Computed values

compound  space group  functional  result
cubic AlB₃N₄  No. 215  PBE+D3(BJ)  cell volume (8 atoms) 55.66 Å³
ZnInAsSe  R3m  r2SCAN+rVV10  cell volume (hexagonal axes) 305.8 Å³; number of formula units Z 3